Compound & Symmetry & System & Theory & Remark & Effective mass of electrons [m_0] \\
\hline
monoclinic Pm(CN2)Cl & P21/m, no. 11 & - & r²SCAN & - & 1.40 \\
orthorhombic La3AlTe6 & Cmc21, no. 36 & - & r2SCAN+rVV10 & - & 0.66 \\
tetragonal K2NaLiS2 & P-4m2, no. 115 & - & r²SCAN & - & 0.34 \\
CsSnBi & P63mc & - & r2SCAN+rVV10 & - & 0.26 \\
monoclinic Li2SiSe3 & Cc, no. 9 & - & GGA-PBEsol & doubtful & 0.37 \\
orthorhombic ordered Mg0.4Zn0.6O & Imm2, no. 44 & (001) in-plane biaxial strain of -4.5%, no out-of-plane cell relaxation & BLYP & - & 0.28 \\
LiSnNO & Pmmn & on the lattice of LiTiNO & r2SCAN-L & - & 0.35 \\
orthorhombic Sc2TeSe2 & Immm, no. 71 & - & r2SCAN, without spin-orbit coupling, over all directions & - & 0.48 \\
orthorhombic Ba3PN & Pmc21, no. 26 & - & r2SCAN+rVV10 & - & 0.60 \\
Zn2PN3 & Cmc21 & -1.2% uniaxial strain along [100] & GGA-PBEsol & - & 0.33 \\
AlBNP & C2/m & at 10 GPa & rev-vdW-DF2 & - & 0.46 \\
C6H10INO2 & P-1 & - & r2SCAN+D3(BJ) & - & 3.34 \\